Task: estimate the r²SCAN result for ScGaMoO6 (No. 102).
Answer: nearest neighbours (Mo–O) 1.87 Å, nearest neighbours (Ga–O) 1.97 Å and nearest neighbours (Sc–O) 2.07 Å